DFT results

We ran GGA-PBEsol on Zn2PbSnS4 in P2/m, monoclinic and found that its cell volume V is 159.6 Å³ and its number of atoms in the cell is 8.

We ran PET-OMAD-S (machine-learned potential) on Mg3La4Ge in P4/mmm, tetragonal and found that its cell volume V is 229.0 Å³ and its number of atoms in the cell is 8.

We ran SevenNet-0 (machine-learned potential) on Nb2O5 (niobium pentoxide) in Ama2, orthorhombic and found that its unit cell volume is 669.0 Å³, its number of atoms in the cell is 28 and its volume per atom is 23.89 Å³.

When CdAlAsSe in Pca21, orthorhombic is calculated with r2SCAN meta-GGA, the unit cell volume (16 atoms) is 406.4 Å³.

When SrSi6N8 in Imm2, orthorhombic is calculated with PET-OMat-S (machine-learned potential), the unit cell volume is 360.3 Å³ and the number of formula units Z is 2.

We ran DFT-LDA on beta-Ti3Au and found that its cell volume (8 atoms) is 124.5 Å³.

We ran HSE06 hybrid DFT on LaRuIn5 in P4/mmm, tetragonal and found that its cell volume is 168.6 Å³, its number of atoms in the cell is 7 and its volume per atom is 24.08 Å³.

We ran r2SCAN meta-GGA on Nd2Tb4O8(O2) in P21/c and found that its unit cell volume (Z = 4) is 965.8 Å³.

When Ga3AlN3As in Cm, monoclinic is calculated with r2SCAN meta-GGA, the cell volume V is 215.7 Å³, the number of formula units Z is 2 and the volume per atom is 13.48 Å³.

We ran r2SCAN meta-GGA on V3Cr2Al2 in R-3m, rhombohedral (remark: doubtful) and found that its unit cell volume (hexagonal axes) is 288.2 Å³ and its number of atoms in the cell is 21.

When LuInGa2N4 in I-4, tetragonal is calculated with r2SCAN+D3(BJ)-ATM, the unit cell volume (Z = 2) is 215.5 Å³.

We ran PET-MAD-S 1.6+D3(BJ) (machine-learned potential) on BaI2 (barium iodide) in P-3m1, trigonal and found that its unit cell volume (Z = 1) is 152.2 Å³ and its volume per atom is 50.73 Å³.

We ran GGA-PBE on B2 ScPt and found that its unit cell volume (Z = 1) is 36.13 Å³.

When Ga2BP3 in Imm2, orthorhombic is calculated with optB88-vdW, the unit cell volume (12 atoms) is 211.1 Å³ and the volume per atom is 17.59 Å³.

We ran MEAM (force field) on face-centered cubic rhodium and found that its unit cell volume is 54.87 Å³ and its number of atoms in the cell is 4.

When BaAg2Ge2 in I4/mmm, tetragonal is calculated with r2SCAN+SOC, the unit cell volume (10 atoms) is 229.7 Å³.